Calculated properties

r2SCAN predicts that orthorhombic TiNiSi (Pnma) has a vibrational contribution to the entropy at 50 K of 1.8 J/(mol K), a vibrational contribution to the entropy at 100 K of 12.9 J/(mol K), a vibrational contribution to the entropy at 200 K of 42.0 J/(mol K), a vibrational contribution to the entropy at 298 K of 65.7 J/(mol K), a vibrational contribution to the entropy at 600 K of 114.0 J/(mol K) and a vibrational contribution to the entropy at 1000 K of 151.2 J/(mol K).
r2SCAN+rVV10 gives UO2(H2PO2)2·H2O (P21/c, monoclinic) a vibrational contribution to the entropy at 50 K of 35 J/(mol K), a vibrational contribution to the entropy at 100 K of 91 J/(mol K), a vibrational contribution to the entropy at 200 K of 189 J/(mol K), a vibrational contribution to the entropy at 298 K of 266 J/(mol K), a vibrational contribution to the entropy at 600 K of 445 J/(mol K) and a vibrational contribution to the entropy at 1000 K of 608 J/(mol K).
r2SCAN predicts that TlCuPO4 (C2/c) has a vibrational contribution to the entropy at 50 K of 29.4 J/(mol K), a vibrational contribution to the entropy at 100 K of 64.4 J/(mol K), a vibrational contribution to the entropy at 200 K of 122.5 J/(mol K), a vibrational contribution to the entropy at 298 K of 167.3 J/(mol K), a vibrational contribution to the entropy at 600 K of 266.0 J/(mol K) and a vibrational contribution to the entropy at 1000 K of 349.3 J/(mol K).
r2SCAN+rVV10 predicts that NaBaBi (P-62m) has a vibrational contribution to the entropy at 50 K of 29.4 J/(mol K), a vibrational contribution to the entropy at 100 K of 67.2 J/(mol K), a vibrational contribution to the entropy at 200 K of 114.6 J/(mol K), a vibrational contribution to the entropy at 298 K of 143.7 J/(mol K), a vibrational contribution to the entropy at 600 K of 195.3 J/(mol K) and a vibrational contribution to the entropy at 1000 K of 233.4 J/(mol K).
r2SCAN predicts that ε-vanadium oxyphosphate (VO(PO4)) (Cc, monoclinic) has a vibrational contribution to the entropy at 100 K of 23.8 J/(mol K), a vibrational contribution to the entropy at 200 K of 67.2 J/(mol K), a vibrational contribution to the entropy at 298 K of 106.4 J/(mol K), a vibrational contribution to the entropy at 600 K of 198.8 J/(mol K) and a vibrational contribution to the entropy at 1000 K of 279.3 J/(mol K). Experiment gives VO(PO4) (phase not stated) a standard entropy of 125.1 J/(mol K) (298 K).
r2SCAN gives Sm2OSeF2 (P63/m) a vibrational contribution to the entropy at 50 K of 13.2 J/(mol K), a vibrational contribution to the entropy at 100 K of 48.0 J/(mol K), a vibrational contribution to the entropy at 200 K of 114.6 J/(mol K), a vibrational contribution to the entropy at 298 K of 164.4 J/(mol K), a vibrational contribution to the entropy at 600 K of 262.2 J/(mol K) and a vibrational contribution to the entropy at 1000 K of 337.2 J/(mol K).
r2SCAN gives ruthenium monoboride (RuB) (Immm, orthorhombic) a vibrational contribution to the entropy at 50 K of 1.0 J/(mol K), a vibrational contribution to the entropy at 100 K of 6.4 J/(mol K), a vibrational contribution to the entropy at 200 K of 20.6 J/(mol K), a vibrational contribution to the entropy at 298 K of 33.6 J/(mol K), a vibrational contribution to the entropy at 600 K of 63.0 J/(mol K) and a vibrational contribution to the entropy at 1000 K of 87.0 J/(mol K).
r2SCAN+rVV10 gives AgMn2InSe4 (I-42m) a vibrational contribution to the entropy at 50 K of 62.4 J/(mol K), a vibrational contribution to the entropy at 100 K of 139.2 J/(mol K), a vibrational contribution to the entropy at 200 K of 252.0 J/(mol K), a vibrational contribution to the entropy at 298 K of 326.4 J/(mol K), a vibrational contribution to the entropy at 600 K of 462.4 J/(mol K) and a vibrational contribution to the entropy at 1000 K of 564.0 J/(mol K).
r2SCAN gives Ba2SrF8 (C2/m) a vibrational contribution to the entropy at 50 K of 34 J/(mol K), a vibrational contribution to the entropy at 100 K of 112 J/(mol K), a vibrational contribution to the entropy at 200 K of 250 J/(mol K), a vibrational contribution to the entropy at 298 K of 346 J/(mol K), a vibrational contribution to the entropy at 600 K of 530 J/(mol K) and a vibrational contribution to the entropy at 1000 K of 669 J/(mol K).
r2SCAN predicts that perovskite potassium copper trifluoride (KCuF3) (I4/mcm, tetragonal) has a vibrational contribution to the entropy at 50 K of 12.0 J/(mol K), a vibrational contribution to the entropy at 100 K of 44.0 J/(mol K), a vibrational contribution to the entropy at 200 K of 102.0 J/(mol K), a vibrational contribution to the entropy at 298 K of 144.0 J/(mol K), a vibrational contribution to the entropy at 600 K of 226.0 J/(mol K) and a vibrational contribution to the entropy at 1000 K of 288.5 J/(mol K).
r2SCAN gives ordered Cd0.8Zn0.2O (R3m, rhombohedral) a vibrational contribution to the entropy at 50 K of 8.8 J/(mol K), a vibrational contribution to the entropy at 100 K of 21.2 J/(mol K), a vibrational contribution to the entropy at 200 K of 41.4 J/(mol K), a vibrational contribution to the entropy at 298 K of 57.0 J/(mol K), a vibrational contribution to the entropy at 600 K of 88.8 J/(mol K) and a vibrational contribution to the entropy at 1000 K of 113.4 J/(mol K).
r2SCAN predicts that CrB-type niobium monoboride (NbB) has a vibrational contribution to the entropy at 50 K of 0.6 J/(mol K), a vibrational contribution to the entropy at 100 K of 4.8 J/(mol K), a vibrational contribution to the entropy at 200 K of 18.2 J/(mol K), a vibrational contribution to the entropy at 298 K of 31.0 J/(mol K), a vibrational contribution to the entropy at 600 K of 60.2 J/(mol K) and a vibrational contribution to the entropy at 1000 K of 84.4 J/(mol K). Experiment gives NbB (Cmcm) a standard entropy of 8.91 cal/(mol K) (298 K).
r2SCAN+rVV10 predicts that OsOCl2 (Immm, orthorhombic) has a vibrational contribution to the entropy at 50 K of 9.6 J/(mol K), a vibrational contribution to the entropy at 100 K of 28.8 J/(mol K), a vibrational contribution to the entropy at 200 K of 68.0 J/(mol K), a vibrational contribution to the entropy at 298 K of 98.8 J/(mol K), a vibrational contribution to the entropy at 600 K of 161.2 J/(mol K) and a vibrational contribution to the entropy at 1000 K of 210.4 J/(mol K).
r2SCAN gives Cr4MnZnSe8 (F-43m, cubic) a vibrational contribution to the entropy at 50 K of 39 J/(mol K), a vibrational contribution to the entropy at 100 K of 140 J/(mol K), a vibrational contribution to the entropy at 200 K of 321 J/(mol K), a vibrational contribution to the entropy at 298 K of 447 J/(mol K), a vibrational contribution to the entropy at 600 K of 682 J/(mol K) and a vibrational contribution to the entropy at 1000 K of 858 J/(mol K).
r2SCAN+rVV10 gives AsP5 (Cm, monoclinic) a vibrational contribution to the entropy at 50 K of 13.8 J/(mol K), a vibrational contribution to the entropy at 100 K of 43.8 J/(mol K), a vibrational contribution to the entropy at 200 K of 103.2 J/(mol K), a vibrational contribution to the entropy at 298 K of 150.6 J/(mol K), a vibrational contribution to the entropy at 600 K of 246.0 J/(mol K) and a vibrational contribution to the entropy at 1000 K of 321.0 J/(mol K).
r2SCAN+rVV10 gives lithium hydrogen sulfate (LiHSO4) (P21/c, monoclinic) a vibrational contribution to the entropy at 50 K of 11.9 J/(mol K), a vibrational contribution to the entropy at 100 K of 33.6 J/(mol K), a vibrational contribution to the entropy at 200 K of 74.2 J/(mol K), a vibrational contribution to the entropy at 298 K of 109.2 J/(mol K), a vibrational contribution to the entropy at 600 K of 192.5 J/(mol K) and a vibrational contribution to the entropy at 1000 K of 268.1 J/(mol K). As measured, it has a standard entropy of 109 J/(mol K).
r2SCAN gives SrBi2Al2O7 (R32) a vibrational contribution to the entropy at 50 K of 38 J/(mol K), a vibrational contribution to the entropy at 100 K of 98 J/(mol K), a vibrational contribution to the entropy at 200 K of 200 J/(mol K), a vibrational contribution to the entropy at 298 K of 282 J/(mol K), a vibrational contribution to the entropy at 600 K of 458 J/(mol K) and a vibrational contribution to the entropy at 1000 K of 604 J/(mol K).
r2SCAN predicts that Bi2Pt2ZrMg (I-42d, tetragonal) has a vibrational contribution to the entropy at 50 K of 32.4 J/(mol K), a vibrational contribution to the entropy at 100 K of 92.4 J/(mol K), a vibrational contribution to the entropy at 200 K of 180.0 J/(mol K), a vibrational contribution to the entropy at 298 K of 236.4 J/(mol K), a vibrational contribution to the entropy at 600 K of 339.0 J/(mol K) and a vibrational contribution to the entropy at 1000 K of 414.6 J/(mol K).
r2SCAN predicts that ZnMg5O6 (C2/m, monoclinic) has a vibrational contribution to the entropy at 50 K of 2 J/(mol K), a vibrational contribution to the entropy at 100 K of 23 J/(mol K), a vibrational contribution to the entropy at 200 K of 101 J/(mol K), a vibrational contribution to the entropy at 298 K of 180 J/(mol K), a vibrational contribution to the entropy at 600 K of 359 J/(mol K) and a vibrational contribution to the entropy at 1000 K of 505 J/(mol K).
r2SCAN gives Pd2CaAs2 (I4/mmm, tetragonal) a vibrational contribution to the entropy at 50 K of 32.0 J/(mol K), a vibrational contribution to the entropy at 100 K of 82.5 J/(mol K), a vibrational contribution to the entropy at 200 K of 155.5 J/(mol K), a vibrational contribution to the entropy at 298 K of 202.5 J/(mol K), a vibrational contribution to the entropy at 600 K of 288.0 J/(mol K) and a vibrational contribution to the entropy at 1000 K of 351.5 J/(mol K).
r2SCAN predicts that MgTe2O5 (Pbcn) has a vibrational contribution to the entropy at 50 K of 15.2 J/(mol K), a vibrational contribution to the entropy at 100 K of 49.6 J/(mol K), a vibrational contribution to the entropy at 200 K of 119.2 J/(mol K), a vibrational contribution to the entropy at 298 K of 176.0 J/(mol K), a vibrational contribution to the entropy at 600 K of 296.8 J/(mol K) and a vibrational contribution to the entropy at 1000 K of 393.6 J/(mol K).
r2SCAN+rVV10 gives ordered Ba0.2Ca0.8Te (C2/m, monoclinic) a vibrational contribution to the entropy at 50 K of 13.0 J/(mol K), a vibrational contribution to the entropy at 100 K of 35.0 J/(mol K), a vibrational contribution to the entropy at 200 K of 65.2 J/(mol K), a vibrational contribution to the entropy at 298 K of 84.2 J/(mol K), a vibrational contribution to the entropy at 600 K of 118.6 J/(mol K) and a vibrational contribution to the entropy at 1000 K of 144.0 J/(mol K).
r2SCAN predicts that B33 HfPt (Cmcm) has a vibrational contribution to the entropy at 50 K of 11.4 J/(mol K), a vibrational contribution to the entropy at 100 K of 33.6 J/(mol K), a vibrational contribution to the entropy at 200 K of 64.2 J/(mol K), a vibrational contribution to the entropy at 298 K of 83.4 J/(mol K), a vibrational contribution to the entropy at 600 K of 117.8 J/(mol K) and a vibrational contribution to the entropy at 1000 K of 143.0 J/(mol K).
r2SCAN predicts that barium zinc tantalate (Ba3ZnTa2O9) (P-3m1, trigonal) has a vibrational contribution to the entropy at 50 K of 30 J/(mol K), a vibrational contribution to the entropy at 100 K of 106 J/(mol K), a vibrational contribution to the entropy at 200 K of 252 J/(mol K), a vibrational contribution to the entropy at 298 K of 366 J/(mol K), a vibrational contribution to the entropy at 600 K of 598 J/(mol K) and a vibrational contribution to the entropy at 1000 K of 783 J/(mol K).
r2SCAN predicts that Ag2SeS3 (Cc) has a vibrational contribution to the entropy at 50 K of 49.8 J/(mol K), a vibrational contribution to the entropy at 100 K of 104.4 J/(mol K), a vibrational contribution to the entropy at 200 K of 184.2 J/(mol K), a vibrational contribution to the entropy at 298 K of 238.2 J/(mol K), a vibrational contribution to the entropy at 600 K of 338.4 J/(mol K) and a vibrational contribution to the entropy at 1000 K of 414.0 J/(mol K).
r2SCAN gives Os2FrO6 (Fd-3m, cubic) a vibrational contribution to the entropy at 50 K of 28.8 J/(mol K), a vibrational contribution to the entropy at 100 K of 71.1 J/(mol K), a vibrational contribution to the entropy at 200 K of 149.4 J/(mol K), a vibrational contribution to the entropy at 298 K of 213.3 J/(mol K), a vibrational contribution to the entropy at 600 K of 350.1 J/(mol K) and a vibrational contribution to the entropy at 1000 K of 459.9 J/(mol K).
r2SCAN+rVV10 predicts that yttrium(III) chloride (YCl3) (C2/m, monoclinic) has a vibrational contribution to the entropy at 50 K of 26.0 J/(mol K), a vibrational contribution to the entropy at 100 K of 60.0 J/(mol K), a vibrational contribution to the entropy at 200 K of 113.2 J/(mol K), a vibrational contribution to the entropy at 298 K of 149.6 J/(mol K), a vibrational contribution to the entropy at 600 K of 216.8 J/(mol K) and a vibrational contribution to the entropy at 1000 K of 267.2 J/(mol K). Experimentally, it has a standard entropy of 140.2 J/(mol K) (monoclinic, 298 K).
r2SCAN gives L12 Rh3Ta a vibrational contribution to the entropy at 50 K of 8.4 J/(mol K), a vibrational contribution to the entropy at 100 K of 38.8 J/(mol K), a vibrational contribution to the entropy at 200 K of 92.4 J/(mol K), a vibrational contribution to the entropy at 298 K of 128.8 J/(mol K), a vibrational contribution to the entropy at 600 K of 196.8 J/(mol K) and a vibrational contribution to the entropy at 1000 K of 247.2 J/(mol K).
r2SCAN+U predicts that FrNiCoF6 (Imma) has a vibrational contribution to the entropy at 50 K of 38.7 J/(mol K), a vibrational contribution to the entropy at 100 K of 91.8 J/(mol K), a vibrational contribution to the entropy at 200 K of 187.2 J/(mol K), a vibrational contribution to the entropy at 298 K of 259.2 J/(mol K), a vibrational contribution to the entropy at 600 K of 404.1 J/(mol K) and a vibrational contribution to the entropy at 1000 K of 515.7 J/(mol K).
r2SCAN gives BaAs2O6 (P-31m, trigonal) a vibrational contribution to the entropy at 50 K of 12.6 J/(mol K), a vibrational contribution to the entropy at 100 K of 41.4 J/(mol K), a vibrational contribution to the entropy at 200 K of 102.6 J/(mol K), a vibrational contribution to the entropy at 298 K of 158.4 J/(mol K), a vibrational contribution to the entropy at 600 K of 287.1 J/(mol K) and a vibrational contribution to the entropy at 1000 K of 394.2 J/(mol K).
r2SCAN+rVV10 gives In2S5 (Cc) a vibrational contribution to the entropy at 50 K of 36.4 J/(mol K), a vibrational contribution to the entropy at 100 K of 86.8 J/(mol K), a vibrational contribution to the entropy at 200 K of 170.1 J/(mol K), a vibrational contribution to the entropy at 298 K of 230.3 J/(mol K), a vibrational contribution to the entropy at 600 K of 345.8 J/(mol K) and a vibrational contribution to the entropy at 1000 K of 433.3 J/(mol K).
r2SCAN predicts that NbNd2KO6 (C2/m, monoclinic) has a vibrational contribution to the entropy at 50 K of 15 J/(mol K), a vibrational contribution to the entropy at 100 K of 60 J/(mol K), a vibrational contribution to the entropy at 200 K of 150 J/(mol K), a vibrational contribution to the entropy at 298 K of 224 J/(mol K), a vibrational contribution to the entropy at 600 K of 378 J/(mol K) and a vibrational contribution to the entropy at 1000 K of 500 J/(mol K).